Computed values

Compound	Space group	Case	Method	Remark	Result	observed
Ti4CrMn6Fe	P-3m1	-	r²SCAN	-	formation energy from the elements -0.09 eV per atom	-
SbAsS3	Pna21	-	r²SCAN+D4	-	mean atomic volume 26.6 A^3/atom	-
ordered Ba0.25Sr0.75S	Pm-3m	-	r²SCAN	-	optical dielectric constant calculated with r2SCAN 4.31	-
rock-salt scandium monoselenide	Fm-3m	-	PET-OMAD-S (machine-learned potential)	-	longitudinal sound velocity vl (polycrystalline) 5.375 km/s; polycrystalline transverse sound velocity 2.826 km/s; elastic-constant Debye temperature TD 348.7 K	-
Mn3InC	Pm-3m	-	r²SCAN	-	crystal density 7.10 g/cm³; energy relative to competing phases -43 meV atom⁻¹; cohesive energy of the solid 4.05 eV per atom; Fermi-level density of states 0.47 per eV per atom	-
V6Si5	Ibam	wavelength: 633, thickness: 10	r²SCAN, for the best-conducting or the mean polarisation	above a zero of ε1 at 0.76 eV that is too damped to count	lowest plasmon energy for the most conductive or the average polarisation 21.03 eV	-
TeSe3	R-3c	-	r²SCAN	-	mean atomic volume 25.1 A^3/atom	-
cubic zinc monosulfide	-	substitutional silver on the zinc site (Ag_Zn), 25% Ag	WC	-	calculated widest gap in the density of states around EF 1.692 eV; calculated electronic gap between occupied and empty levels 0.000 eV	undoped ZnS (sphalerite, F-43m): band gap = 3.6 eV (at Γ)
corundum-type Mg4Ta2O9	P-3c1	temperature: 300, bands: hse06, carriers: holes, doping: 19	derived from HSE06 and from r²SCAN's bands fitted to HSE06's (with spin-orbit coupling)	-	calculated band gap in the presence of spin-orbit coupling 5.91 eV	-
rock-salt holmium monophosphide	-	-	r²SCAN	4f moments left out	magnetic moment 0.00 μB per atom	-
TaNbO5	P2/m	-	r²SCAN	doubtful	electron effective mass 1.59 mₑ	-
NaCl-type strontium monotelluride	-	+1.6% biaxial strain in the (001) plane	GGA-PBEsol	-	minimum optical phonon frequency ω_min at the Γ point (imaginary modes negative) 106.1 1/cm; lattice thermal conductivity at 300 K, averaged over x, y and z 7.578 W/(m·K); lattice thermal conductivity perpendicular to the c axis at 300 K 6.921 W/(m·K); κph ∥ c at 300 K 8.891 W/(m·K); average κL at 300 K (isotopically pure) 7.801 W/(m·K)	-